DFT results

monoclinic BeAl6O10 [No. 14] by PET-OMat (a learned potential that was trained on PBE), at its own relaxed structure and not DFT's → conventional cell volume (Z = 8) 1214 Å³, volume per atom 8.930 Å³
NbRu5CoAl5 [I-4m2] by SevenNet-l3i5 (machine-learned potential) → conventional cell volume 332.5 Å³, number of atoms in the cell 24
cubic CrSn4 [No. 229] by MACE-MPA-0 (machine-learned potential) → conventional cell volume (Z = 2) 251.1 Å³
cubic Be2Ge [No. 225] by r²SCAN → conventional cell volume 155.2 Å³, number of formula units Z 4